crystal, symmetry, method, result
SnHfS₂Se₂, P3̄m1, rev-vdW-DF2, volume of the unit cell 289.0 Å³; number of atoms in the cell 12
AgRbC₂, P4/mmm, r²SCAN+rVV10, unit cell volume 103.9 Å³; number of formula units Z 1
Pt₄Rh₃, Immm, r²SCAN, unit cell volume (Z = 2) 205.2 Å³; volume per atom 14.66 Å³
wurtzite InN, P63mc, PBE, unit cell volume (4 atoms) 64.37 Å³; volume per atom 16.09 Å³
TaVCuPtPd12, Immm, HSE06, volume of the conventional unit cell 470.7 Å³; number of atoms in the cell 32
PtHfSe₂Te₂, P2/m, MACE-MPA-0 (machine-learned potential), volume of the unit cell 166.2 Å³; number of formula units Z 1
BeMgO₂, I4̄2d, r²SCAN, unit cell volume 144.5 Å³; number of atoms in the cell 16; volume per atom 9.030 Å³
MoVRbO₆, P1, r²SCAN, cell volume 528.5 Å³; number of formula units Z 4; volume per atom 14.68 Å³
Hg3ZnSe4, I-42m, sX-LDA, unit-cell volume 431.1 Å³; number of formula units Z 2
berndtite (SnS₂), P3̄m1, LDA, unit cell volume (3 atoms) 65.55 Å³
MgP₄, P4₁2₁2, LAK, cell volume 400.0 Å³; number of atoms in the cell 20
wurtzite CdS, P63mc, PET-OMat-S+D3(BJ) (machine-learned potential), volume of the conventional unit cell (Z = 2) 100.9 Å³